Computed values

Compound & Space group & Theory & (ρλ)_c [10⁻¹⁶ Ω m²] \\
\hline
SrScPt2Zn & I-4m2 & r2SCAN & 15.76 \\